First-principles data

| formula | space group | functional | remark | result |
|---|---|---|---|---|
| V5Si2C | No. 140 | PBE | - | unit cell volume 381.1 Å³; number of atoms in the cell 32 |
| CaDyIr2Al | C2 | PBEsol | - | cell volume 197.0 Å³; number of formula units Z 2 |
| Mn3ZnS2Te2 | R3m | PBEsol | not the ground state | unit-cell volume (hexagonal axes, Z = 3) 590.2 Å³ |
| La2Ni2O5 | No. 15 | r2SCAN+U | - | volume of the unit cell (Z = 4) 458.3 Å³ |
| ordered Hf0.25Zr0.75O2 | No. 2 | r2SCAN | - | unit cell volume 281.8 Å³; number of atoms in the cell 24 |
| SrIn2GeO6 | P21/c | r2SCAN | - | cell volume V 566.4 Å³; number of atoms in the cell 40 |
| Fe4Ni3 | P-1 | r2SCAN | - | unit-cell volume (Z = 2) 158.2 Å³ |
| Li3CeBi2 | P-3m1 | LDA | - | unit cell volume (6 atoms) 132.2 Å³ |
| cinnabar-type CdTe | - | PBEsol | - | cell volume 182.2 Å³; number of atoms in the cell 6 |
| Li2NiFe2O5 | C2/c | r2SCAN+U | - | unit cell volume (40 atoms) 357.6 Å³ |
| Sc4Ag3Al | P4/mmm | r2SCAN | - | unit cell volume 158.4 Å³; number of atoms in the cell 8 |
| HfSn3O8 | No. 10 | r2SCAN | - | volume of the unit cell 146.6 Å³; number of formula units Z 1; volume per atom 12.22 Å³ |
| kagome-staircase Co3V2O8 | - | r2SCAN+U | - | conventional cell volume 575.1 Å³; number of atoms in the cell 52 |
| LaSi2 | P6/mmm | r2SCAN+SOC | - | unit-cell volume 65.12 Å³; number of atoms in the cell 3; volume per atom 21.71 Å³ |
| LaFeAl2O6 | No. 123 | MACE-MPA-0 (machine-learned potential) | - | conventional cell volume (10 atoms) 105.6 Å³ |
| RhZn8 | No. 139 | PET-MAD-S 1.6 (machine-learned potential) | doubtful: it relaxed to a cell whose proportions differ from the given one's by over 8% | volume of the conventional unit cell (Z = 2) 249.7 Å³ |